Q: What does optB86b-vdW give for TeOBrCl3 (space group P1, #1)?
A: The density is 3.38 g cm⁻³ and the energy above the convex hull of competing phases is 98 meV per atom.

Task: estimate the PBE result for CaCd2N (space group P4/nmm, #129).
Answer: density 6.05 g cm⁻³, energy above the convex hull of competing phases 44 meV per atom, E_coh 2.47 eV atom⁻¹ and DOS at EF 0.28 per eV per atom